DFT results

Compound & Space group & Case & Functional & Remark & Result \\
\hline
monoclinic Y2C3N6 & C2/m & -1.2% biaxial strain parallel to (001) & DFT (r2SCAN) & - & total energy per atom referenced to zero strain 2.036 meV/atom; average of the two in-plane principal stresses (tension taken as positive) -2.174 GPa \\
tetragonal MgGeP2 & I-42d & [001] axis strained uniaxially by +2.4% & DFT (LDA) & - & total energy per atom referenced to zero strain 1.563 meV/atom; axial stress under uniaxial loading (tensile positive) 1.029 GPa \\
tetragonal ordered Sn0.1Ge0.3Si0.6 & I-4m2 & -3% uniaxial deformation along [110], cell otherwise fixed & GFN1-xTB (tight binding) & - & total energy per atom referenced to zero strain 7.897 meV/atom; axial stress under uniaxial loading (tensile positive) -3.635 GPa \\
monoclinic SnY4SbS2 & P2/m & -2.4% biaxial strain parallel to (010) & MACE-MPA-0 (machine-learned potential) & - & total energy per atom referenced to zero strain 10.90 meV/atom; average of the two in-plane principal stresses (tension taken as positive) -2.950 GPa \\
delafossite CuScO2 & R-3m & [0001] axis strained uniaxially by -1.2% & vdW-DF-cx & - & total energy per atom referenced to zero strain 1.812 meV/atom; axial stress under uniaxial loading (tensile positive) -3.736 GPa \\
orthorhombic ordered Ba0.25Sr0.5Ca0.25Se & Cmmm & +1.5% biaxial strain parallel to (010) & DFT (r2SCAN) & - & total energy per atom referenced to zero strain 4.562 meV/atom; average of the two in-plane principal stresses (tension taken as positive) 1.509 GPa \\
monoclinic InPt2F8 & C2/m & (010) biaxial strain, ε∥ = +3%, ε⊥ = 0 & PET-OMat-S (machine-learned potential) & - & total energy per atom referenced to zero strain 7.869 meV/atom; average of the two in-plane principal stresses (tension taken as positive) 2.314 GPa \\
4H-ZnS & - & +1.6% uniaxial deformation along [0001], cell otherwise fixed & WC & - & total energy per atom referenced to zero strain 2.331 meV/atom; axial stress under uniaxial loading (tensile positive) 2.259 GPa \\
UCoGa5 & P4/mmm & +3% uniaxial strain along [001] & PET-OMat-S (machine-learned potential) & - & total energy per atom referenced to zero strain 6.232 meV/atom; axial stress under uniaxial loading (tensile positive) 3.725 GPa \\
trigonal ZnBeSe2 & P3m1 & [0001] axis strained uniaxially by -4.5% & DFT (r2SCAN) & - & total energy per atom referenced to zero strain 19.35 meV/atom; axial stress under uniaxial loading (tensile positive) -6.822 GPa \\
tetragonal TiGeO4 & I-4m2 & (110) biaxial strain, ε∥ = -3.6%, ε⊥ = 0 & DFT (r2SCAN) & doubtful: two programs disagree under PBEsol & total energy per atom referenced to zero strain 42.20 meV/atom \\
wurtzite AlN & - & [0001] axis strained uniaxially by -1% & PET-OMAD-S (machine-learned potential) & - & total energy per atom referenced to zero strain 1.106 meV/atom; axial stress under uniaxial loading (tensile positive) -3.208 GPa \\